LiAgIn2S4 (space group I-4) | PET-OMat-S (machine-learned potential) | unit cell volume: 388.4 Å³ | number of atoms in the cell: 16
NiAs-type PtSn | PET-OMat-S (machine-learned potential) | unit cell volume: 83.20 Å³ | number of atoms in the cell: 4 | volume per atom: 20.80 Å³
monoclinic IrBi2 (space group P2_1/c) | r2SCAN | unit cell volume (18 atoms): 463.0 Å³
orthorhombic PbTcO4Cl (space group Pmn2_1) | r2SCAN | unit cell volume (Z = 2): 242.1 Å³
monoclinic K3TeI7 (space group Cm) | r²SCAN+rVV10 | volume of the conventional unit cell (Z = 2): 954.4 Å³
SiGe (space group P63mc) | PET-OMat-S (machine-learned potential) | conventional cell volume (12 atoms): 263.5 Å³
orthorhombic SrCu3O4 (space group Cmmm) | MACE-MPA-0 (machine-learned potential) | unit-cell volume (16 atoms): 221.4 Å³
cubic La2FeTiS6 (space group Fm-3m) | PBEsol | volume of the unit cell (Z = 4): 749.7 Å³
Pb2LiCuS2F2 (space group P-4m2) | PBEsol | cell volume V: 134.0 Å³ | number of atoms in the cell: 8
cubic GaS (space group Fm-3m) | LDA | unit cell volume (8 atoms): 138.5 Å³
trigonal Cs3F2Cl (space group P-3m1) | PBEsol | unit cell volume (6 atoms): 183.0 Å³
trigonal CuGaAs2Se6 (space group P-31c) | rev-vdW-DF2 | unit-cell volume (20 atoms): 472.4 Å³